Simulation summary

cubic TaSrO₃
functional: PBE
volume of the unit cell (5 atoms): 66.28 Å³

Zn₃KF₉ in P6/mmm, #191
functional: r²SCAN
volume of the conventional unit cell (13 atoms): 178.5 Å³
volume per atom: 13.73 Å³

FeTi₂₀Hf₆C₂₇ in Fm3̄m, #225
functional: r²SCAN
unit cell volume: 2292 Å³
number of atoms in the cell: 216

orthorhombic barium carbonate in Pnma, #62
functional: optB86b-vdW
volume of the unit cell (20 atoms): 300.4 Å³
volume per atom: 15.02 Å³

cadmium hafnate in R3c, #161
functional: MACE-MPA-0 (machine-learned potential)
conventional cell volume (hexagonal axes, Z = 6): 390.9 Å³

silver thiogallate in R3̄m, #166
functional: MACE-MPA-0+D3(BJ) (machine-learned potential)
cell volume V (hexagonal axes, 12 atoms): 239.5 Å³
volume per atom: 19.96 Å³

PbFe₃Si₂ in P6̄m2, #187
functional: r²SCAN
unit-cell volume: 95.23 Å³
number of formula units Z: 1
volume per atom: 15.87 Å³

ytterbium tantalate in P2/c, #13
functional: SevenNet-0+D3(BJ) (machine-learned potential)
unit-cell volume (12 atoms): 148.1 Å³

InPd₂Ti in P4/mmm, #123
functional: r²SCAN+SOC
unit cell volume: 66.77 Å³
number of formula units Z: 1

SnAg₂Se₃ in Cmc2₁, #36
functional: PBEsol
conventional cell volume (24 atoms): 647.4 Å³

CuTi₆Te₂ in P6̄2m, #189
functional: AM05
cell volume (Z = 1): 153.9 Å³

BaSrCdAs2 in Cmc21
functional: r²SCAN
unit cell volume: 612.7 Å³
number of atoms in the cell: 20
volume per atom: 30.63 Å³

NaCaN4 in I41/amd
functional: r²SCAN
conventional cell volume: 307.2 Å³
number of atoms in the cell: 24

AlGaS3 in R3c
functional: PW91
unit cell volume (hexagonal axes): 542.8 Å³
number of atoms in the cell: 30

V4AgGaC2 in P-6m2
functional: PBEsol
volume of the unit cell: 95.13 Å³
number of atoms in the cell: 8
volume per atom: 11.89 Å³

Al₃Cu₃Ni in Cm, #8
functional: PBE
unit-cell volume (Z = 2): 179.4 Å³

Ni₅Pt₅Co₂ in C2/m, #12
functional: PBEsol
unit cell volume: 300.1 Å³
number of formula units Z: 2
volume per atom: 12.50 Å³

GaInSe₂ in Pmma, #51
functional: rVV10
unit cell volume: 455.4 Å³
number of atoms in the cell: 16

Al2SnSi2 in I41/amd
functional: r²SCAN
unit cell volume: 488.4 Å³
number of atoms in the cell: 20
volume per atom: 24.42 Å³

Cu5NbO4 in P21/c
functional: r²SCAN
cell volume (Z = 8): 962.4 Å³

Pd in Fm-3m
functional: r²SCAN
cell volume (4 atoms): 59.73 Å³

TiAl₂SrO₆ in R32, #155
functional: PBEsol
unit cell volume (hexagonal axes, 30 atoms): 303.1 Å³

MgSr₄S₅ in I4/mmm, #139
functional: MACE-MPA-0 (machine-learned potential)
conventional cell volume: 523.7 Å³
number of formula units Z: 2
volume per atom: 26.18 Å³

PtMoHfS₆ in P3m1, #156
functional: rev-vdW-DF2
volume of the conventional unit cell: 174.8 Å³
number of atoms in the cell: 9